{"compound": "orthorhombic SnO", "space_group": "Pmn21", "method": "r²SCAN+rVV10", "root-mean-square displacement of tin atoms along a at 298 K [Å]": 0.100, "rms vibrational amplitude of Sn in the b direction at 298 K [Å]": 0.117, "298 K rms displacement ⟨u_c²⟩^(1/2) of tin atoms [Å]": 0.131, "root-mean-square displacement of oxygen atoms along a at 298 K [Å]": 0.105, "rms vibrational amplitude of O in the b direction at 298 K [Å]": 0.133, "298 K rms displacement ⟨u_c²⟩^(1/2) of oxygen atoms [Å]": 0.132}
{"compound": "monoclinic AgCdAlTe3", "space_group": "Cm", "method": "r²SCAN+rVV10", "theoretical smallest direct gap including spin–orbit coupling (SOC) [eV]": 0.85}
{"compound": "Sr2TmBiO6", "space_group": "R-3", "method": "DFT-r2SCAN", "remark": "4f levels left out", "ΔE_hull [meV atom⁻¹]": 13, "density [g/cm^3]": 7.37, "spin-orbit-corrected formation energy per atom [eV per atom]": -2.658}
{"compound": "monoclinic Y4Zr3TaAs4", "space_group": "C2/m", "method": "DFT-r2SCAN", "E_form [eV per atom]": -1.09}